Computed values

We ran r2SCAN+rVV10 on TiTeO3F2 (space group P21/m) and found that its conventional cell volume is 383.3 Å³ and its number of formula units Z is 4.